First-principles data

rhombohedral Ni2AuGe4 in R-3m; PBEsol + spin-orbit coupling; electrical resistivity along the a axis at 300 K 11 μΩ·cm; resistivity ρc at T = 300 K 26 μΩ·cm